According to r2SCAN meta-GGA, CuCrHfS4 [Cm] (at 300 K) has a κ_L of 4.2 W/(m K), an isotope-pure lattice thermal conductivity (LTC) of 4.3 W/(m K), a polycrystalline lattice thermal conductivity (100 nm grain size) of 2.3 W/(m K), a phonon thermal diffusivity D_ph of 2.2 mm²/s, a C_V of 1.91 MJ/(m³ K) and a heat-capacity-weighted anharmonic phonon linewidth as a percentage of frequency of 3.1. At the r2SCAN+rVV10 level, BaAl2S4 [#97] (T = 300 K) shows a κ_L of 5.0 W/(m K), an isotope-pure lattice thermal conductivity (LTC) of 5.0 W/(m K), a polycrystalline lattice thermal conductivity (100 nm grain size) of 3.8 W/(m K), a phonon thermal diffusivity D_ph of 3.5 mm²/s, a C_V of 1.42 MJ/(m³ K) and a heat-capacity-weighted anharmonic phonon linewidth as a percentage of frequency of 1.5. At the r2SCAN+U level, KNiAl2(PO4)3·2H2O [#15] (T = 300 K) shows a κ_L along c of 2.4 W/(m K). At the r2SCAN meta-GGA level, Sr2SnO4 [#138] (T = 300 K) shows a κ_L of 2.4 W/(m K), an isotope-pure lattice thermal conductivity (LTC) of 2.4 W/(m K), a polycrystalline lattice thermal conductivity (100 nm grain size) of 2.1 W/(m K), a phonon thermal diffusivity D_ph of 1.0 mm²/s, a C_V of 2.32 MJ/(m³ K) and a heat-capacity-weighted anharmonic phonon linewidth as a percentage of frequency of 4.2. According to r2SCAN meta-GGA, Mg2GaVO6 [#146] (T = 300 K) has a phononic part of the thermal conductivity for heat flow along the crystallographic a axis of 3.9 W/(m K), a b-axis lattice thermal conductivity of 3.9 W/(m K) and a κ_L along c of 4.0 W/(m K). At the r2SCAN meta-GGA level, Cu2AlBS4 [#82] (T = 300 K) shows a phononic part of the thermal conductivity for heat flow along the crystallographic a axis of 6.7 W/(m K), a b-axis lattice thermal conductivity of 6.7 W/(m K) and a κ_L along c of 8.0 W/(m K). According to r2SCAN+U, NiCoGaO4 [#91] (T = 300 K) has a κ_L of 48 W/(m K), an isotope-pure lattice thermal conductivity (LTC) of 49 W/(m K), a polycrystalline lattice thermal conductivity (100 nm grain size) of 15 W/(m K), a phonon thermal diffusivity D_ph of 16 mm²/s, a C_V of 3.09 MJ/(m³ K) and a heat-capacity-weighted anharmonic phonon linewidth as a percentage of frequency of 0.53. According to r2SCAN meta-GGA, LaGa3(BO3)4 [#155] (T = 300 K) has a phononic part of the thermal conductivity for heat flow along the crystallographic a axis of 5.3 W/(m K), a b-axis lattice thermal conductivity of 5.3 W/(m K) and a κ_L along c of 5.6 W/(m K).